Computed values

GGA-PBEsol predicts that HfPt₂Cu (#139) has a conventional cell volume of 121.6 Å³, a number of atoms in the cell of 8 and a volume per atom of 15.20 Å³.
GGA-PBEsol predicts that hexagonal sodium bismuthide (#194) has a conventional cell volume of 244.1 Å³, a number of formula units Z of 2 and a volume per atom of 30.51 Å³.
r2SCAN+rVV10 predicts that Pt₂SiS₄ (#129) has a conventional cell volume of 311.6 Å³ and a number of atoms in the cell of 14.
PET-OMAD-S (machine-learned potential) gives InGa₆P₇ (#160) a conventional cell volume (hexagonal axes) of 875.3 Å³ and a number of formula units Z of 3.
GGA-PBEsol gives K₂WCl₄I₂ (#139) a conventional cell volume of 539.7 Å³ and a number of atoms in the cell of 18.
LAK gives rock-salt YN (Fm-3m) a conventional cell volume (8 atoms) of 120.4 Å³.
PET-MAD-S 1.6 (machine-learned potential) gives CsRb₃Se₆ (#8) a conventional cell volume of 710.3 Å³ and a number of formula units Z of 2.
GGA-PBE gives Cs₂NaYCl₆ (cesium sodium yttrium chloride) (#225) a conventional cell volume (40 atoms) of 1295 Å³.
r2SCAN+rVV10 predicts that Ag₂HgGeTe₄ (#121) has a conventional cell volume of 506.4 Å³ and a number of formula units Z of 2.
r²SCAN predicts that TaNb₃As₂Bi₂ (#8) has a conventional cell volume of 322.6 Å³ and a number of formula units Z of 2.
HSE gives BaZnTe₂O₇ (#40) a conventional cell volume of 629.9 Å³, a number of formula units Z of 4 and a volume per atom of 14.32 Å³.
r2SCAN+rVV10 gives WMo2Cr (Imm2) a conventional cell volume of 116.7 Å³ and a number of formula units Z of 2.